DFT results

| crystal | space group | theory | mean Zr–neighbor distance (6 nearest neighbors) [angstrom] |
|---|---|---|---|
| HfZr3Ti2S4Se8 | P1 | r2SCAN+D3(BJ) | 2.616 |